formula	space group	case	method	result
In₆Te₂Se₃S	P3m1	-	HSE06+D3(BJ)	computed minimum direct band gap 0.939 eV; harmonic average of the effective mass of holes over crystal directions 0.237 m_0
In₃Ga₃S₂Te₄	Cm	2D form, 1 layer	LDA	computed minimum direct band gap 1.216 eV